CoZr$_{2}$Si$_{2}$ (space group C2/m) by r²SCAN => energy of the cheapest swap of two unlike atoms 2.17 eV
GaCoFe$_{3}$ (space group Cm) by r²SCAN => energy of the cheapest swap of two unlike atoms -0.18 eV
AuTlS$_{2}$ (space group P42$_{1}$2), elements: metals by HSE => energy of the cheapest swap of two unlike atoms 1.47 eV
MnTiSi$_{2}$ (space group Pbam), elements: metals by r²SCAN => energy of the cheapest swap of two unlike atoms 1.77 eV